Computed values

| Compound | Symmetry | Functional | DOS near E_F (about ±0.2 eV) [states/eV per atom] |
|---|---|---|---|
| LaSrZn2Sn2 | P-3m1, trigonal | vdW-DF3-opt2 | 0.396 |